First-principles data

DFT-r2SCAN predicts that the (1 1 -1) surface of CuGaSi$_{2}$O$_{6}$ [C2/c, #15] has a surface energy per unit area of 1.04 J/m². r2SCAN+rVV10 predicts that the (1 0 0) surface of BaPb$_{3}$S$_{4}$ [Pm-3m, #221] has a surface energy per unit area of 0.36 J/m². DFT-r2SCAN gives the (1 0 5) surface of CaCu$_{2}$Ga$_{8}$ [I4/mmm, #139] a surface energy per unit area of 0.87 J/m². DFT-r2SCAN gives the (0 0 1) surface of MgVO$_{2}$ [I4$_{1}$/amd, #141] a surface energy per unit area of 1.31 J/m². rev-vdW-DF2 gives the (1 1 0) surface of NaAlSe$_{2}$ [I-42d, #122] (4.7 Å thick film) (remark: doubtful: it includes the strain energy of another functional's geometry) a surface energy per unit area of 0.31 J/m². GAM predicts that the (1 1 0) surface of Nb$_{2}$VMo [Fm-3m, #225] (6.7 Å thick film) (remark: doubtful: it includes the strain energy of another functional's geometry) has a surface energy per unit area of 2.89 J/m². DFT-r2SCAN gives the (10-10) surface of TiMoAs$_{2}$ [P-3m1, #164] a surface energy per unit area of 1.34 J/m². DFT-r2SCAN predicts that the (1 0 0) surface of CuAsSe [Pbcn, #60] has a surface energy per unit area of 0.35 J/m². DFT-r2SCAN predicts that the (0 1 0) surface of high-temperature clinoenstatite (MgSiO$_{3}$) (outermost layer a half-occupied layer of O, subsurface Mg) has a surface energy per unit area of 1.27 J/m². DFT-PBEsol gives the (0 0 1) surface of UPt [Cmcm, #63] (4.0 Å thick film) a surface energy per unit area of 1.71 J/m². r2SCAN+rVV10 gives the (10-14) surface of MgScAlO4 [R3m] (remark: may be polar) a surface energy per unit area of 1.85 J/m². DFT-r2SCAN predicts that the (10-10) surface of W$_{2}$OsN [P-6m2, #187] has a surface energy per unit area of 3.29 J/m². WC predicts that the (1 0 0) surface of La$_{2}$AlSi [P2$_{1}$/m, #11] (5.8 Å thick film) (remark: doubtful: it includes the strain energy of another functional's geometry) has a surface energy per unit area of 1.09 J/m². DFT-HSE06 predicts that the (0 1 0) surface of NiCu$_{4}$Al$_{2}$ [Cm, #8] (3.6 Å thick film) (remark: doubtful: it includes the strain energy of another functional's geometry) has a surface energy per unit area of 1.59 J/m². DFT-r2SCAN gives the (011) surface of LiNd2OsO6 [P21/c] a surface energy per unit area of 1.12 J/m². AM05 predicts that the (1 1 0) surface of NiAu$_{4}$Zn$_{3}$ [P4/mmm, #123] (6.6 Å thick film) (remark: doubtful: it includes the strain energy of another functional's geometry) has a surface energy per unit area of 1.38 J/m².